V<sub>4</sub>AgTe<sub>8</sub> [#216] by GGA-PBEsol → total magnetic moment 6.36 μB/formula unit
LaAgTe<sub>2</sub> [#156] by r²SCAN → total magnetic moment 0.00 μB/formula unit
Ta2N3 [P-4m2] by LDA → total magnetic moment 0.00 μB/formula unit
TiTaCu [P4/nmm] by r²SCAN → total magnetic moment 0.00 μB/formula unit
Cd<sub>4</sub>BeS<sub>5</sub> [#82] by r2SCAN+rVV10 → total magnetic moment 0.00 μB/formula unit
NaAc<sub>2</sub>OsO<sub>6</sub> [#14] by r²SCAN → total magnetic moment 0.00 μB/formula unit
FeCo4Pd3Pt2 [Pmmm] by r2SCAN-L (remark: another spin order may be lower) → total magnetic moment 12.28 μB/formula unit
HfV<sub>2</sub>O<sub>7</sub> [#205] by r2SCAN+U → total magnetic moment 0.00 μB/formula unit